Calculated properties

PrScSi (I4/mmm) by r2SCAN → elastic constant (C11) 123 GPa, elastic constant (C12) 47.0 GPa, elastic constant (C13) 36.9 GPa, elastic constant (C33) 145 GPa, elastic constant (C44) 42.3 GPa, elastic constant (C66) 69.4 GPa
Al3 Ge2 O14 Sb1 Sr3 (P321, No. 150), tungsten on the antimony site (W_Sb) by HSE06 → transition level above valence band (+1/0) 3.84 eV, transition level below conduction band (+1/0) 1.63 eV, transition level above valence band (0/-1) 4.92 eV, transition level below conduction band (0/-1) 0.54 eV
Au4S4IBr3 (P1) by rVV10 (remark: doubtful: the gap is so narrow that the bands may be inverted) → hole mass (harmonic mean over directions) 1.501 m_e
La₅Y₃ intermetallic (Cmmm, No. 65) by r2SCAN → elastic constant (C44) 27.2 GPa, elastic constant (C55) 25.1 GPa, elastic constant (C66) 23.0 GPa